Computed values

- Ni5SnS in P4/mmm, #123: r2SCAN meta-GGA elastic constant C11 256 GPa, elastic constant C12 157 GPa, elastic constant C13 134 GPa, elastic constant C33 264 GPa, elastic constant C44 59.3 GPa